Calculated properties

* tetragonal MnCo2In3 (space group P4/mmm, #123): r²SCAN net spin moment 0.89 μB per atom
* trigonal CuMnOsO6 (space group P-31c, #163): r²SCAN+U net spin moment 0.44 μB per atom